DFT results

r2SCAN+rVV10 with HSE06 band edges gives a cadmium-on-zinc antisite defect in Zn4CdTe4Se (#44) (defect at 4d (0, 0.2, 0.03), synthesis conditions under which it forms most readily) a formation energy with Fermi level in mid gap of 0.10 eV.

r2SCAN+rVV10 with HSE06 band edges predicts that a tellurium-on-selenium antisite defect in Mg2TeSe (#156) (at the chemical potential limit most favorable to the defect) (remark: Its formation energy is below zero at every Fermi level, so either the crystal takes up this defect in bulk, or a competing phase that would limit it isn't listed) has a formation energy with Fermi level in mid gap of -0.14 eV.

r2SCAN+rVV10 with HSE06 band edges predicts that a hydrogen interstitial defect in GaYS3 (#40) (at the chemical potential limit most favorable to the defect) has a formation energy with Fermi level in mid gap of 0.91 eV.

r2SCAN with HSE06 band edges gives vanadium substituting for gallium in GaSr2BaO4F (#140) (at the chemical potential limit most favorable to the defect) (remark: further charges may be stable) a formation energy with Fermi level in mid gap of -0.22 eV.

r2SCAN with HSE06 band edges predicts that promethium substituting for dysprosium in A-type dysprosium sesquioxide (at the chemical potential limit most favorable to the defect) (remark: further charges may be stable) has a formation energy with Fermi level in mid gap of 0.21 eV.

r2SCAN with HSE06 band edges gives interstitial H in Bi7Nb3O18 (P1) (in the growth that favours it most) a formation energy with Fermi level in mid gap of 0.23 eV.

r2SCAN with HSE06 band edges gives Br vacancy in NdMoO4Br (P-1) (site 2i at 0.24 0.03 0.48, in the growth that favours it most) (remark: further charges may be stable) a formation energy with Fermi level in mid gap of 0.23 eV.

r2SCAN+rVV10 with HSE06 band edges predicts that an antimony vacancy in BiSb3Te6 (#11) (Wyckoff position 2e (0.58, 0.25, 0.64), at the chemical potential limit most favorable to the defect) (remark: further charges may be stable) has a formation energy with Fermi level in mid gap of 0.10 eV.

r2SCAN+rVV10 with HSE06 band edges gives a zinc vacancy in ZnCdSe2 (#122) (at the chemical potential limit most favorable to the defect) (remark: further charges may be stable) a formation energy with Fermi level in mid gap of 1.45 eV.

r2SCAN with HSE06 band edges gives an oxygen-on-nitrogen antisite defect in Sr2OCN2 (#166) (at the chemical potential limit most favorable to the defect) a formation energy with Fermi level in mid gap of 1.55 eV.

r2SCAN with HSE06 band edges gives S vacancy in MgHgS2 (P3m1) (site 1a at 0 0 0.63, in the growth that favours it most) a formation energy with Fermi level in mid gap of 0.85 eV.

r2SCAN+rVV10 with HSE06 band edges gives Al on Mg's site in Cu2MgSiTe3S (Cm) (in the growth that favours it most) a formation energy with Fermi level in mid gap of 0.66 eV.

r2SCAN with HSE06 band edges gives a lead vacancy in marrite (PbAgAsS3) (at the chemical potential limit most favorable to the defect) (remark: further charges may be stable) a formation energy with Fermi level in mid gap of 0.09 eV.

r2SCAN+rVV10 with HSE06 band edges predicts that Mg on Al's site in InAlAs2 (R3m) (in the growth that favours it most) has a formation energy with Fermi level in mid gap of 0.05 eV.

r2SCAN with HSE06 band edges predicts that cerium substituting for calcium in Al2CaSiO6 (#9) (at the chemical potential limit most favorable to the defect) (remark: further charges may be stable) has a formation energy with Fermi level in mid gap of -0.34 eV.

r2SCAN with HSE06 band edges gives a ruthenium interstitial defect in zinc-blende gallium monoarsenide (at the chemical potential limit most favorable to the defect) a formation energy with Fermi level in mid gap of 3.52 eV.